r2SCAN meta-GGA predicts that BaCo6Ga12 [R-3m] has a Ba 5d partial density of states at the Fermi level per eV per Ba atom of 0.15, a Co 3d partial density of states at the Fermi level per eV per Co atom of 0.86, a Ga 4s partial density of states at the Fermi level per eV per Ga atom of 0.047 and a Ga 4p partial density of states at the Fermi level per eV per Ga atom of 0.22.

r2SCAN meta-GGA gives ZnAl2SiN4(102) [P21] an E_surf of 2.12 J/m^2.